DFT results

Crystal & Symmetry & Method & Result \\
\hline
Ca2GaBiP & P21/m & r2SCAN+rVV10 & Fermi-level DOS including spin-orbit effects 0.39 per eV per atom \\
Hf2Co3Cu4 & Fmmm & r²SCAN & Fermi-level DOS including spin-orbit effects 0.53 per eV per atom; cohesive energy per atom with spin-orbit coupling (SOC) 4.84 eV atom⁻¹ \\
La3Ag3Au & Imm2 & r²SCAN & Fermi-level DOS including spin-orbit effects 0.81 per eV per atom \\
CrNiRhPt & Pmmm & r²SCAN & Fermi-level DOS including spin-orbit effects 1.08 per eV per atom; cohesive energy per atom with spin-orbit coupling (SOC) 4.81 eV atom⁻¹ \\
Li2PuZr2S6 & C2/m & r²SCAN & Fermi-level DOS including spin-orbit effects 0.34 per eV per atom \\
CoPd9Pt2 & P4/mmm & r²SCAN & Fermi-level DOS including spin-orbit effects 1.18 per eV per atom \\
Ba5Pb4SbO15 & C2/m & r²SCAN & Fermi-level DOS including spin-orbit effects 0.05 per eV per atom \\
SrIr2Ga2 & P4/nmm & r²SCAN & Fermi-level DOS including spin-orbit effects 0.35 per eV per atom \\
Ni2AuSn & Pmmn & r²SCAN & Fermi-level DOS including spin-orbit effects 0.51 per eV per atom \\
Ca2Pd2Sn3 & C2/m & r²SCAN & Fermi-level DOS including spin-orbit effects 0.42 per eV per atom \\
YNi2Sn3 & I4/mmm & r²SCAN & Fermi-level DOS including spin-orbit effects 0.47 per eV per atom \\
BaMgAu & P-62m & r²SCAN & Fermi-level DOS including spin-orbit effects 0.73 per eV per atom \\